{"formula": "Ni₃Pt₃Ti₂", "sg": "Pmmm", "xc": "DFT-r2SCAN", "distance from Pt to its farthest first-shell neighbor [Å]": 2.729}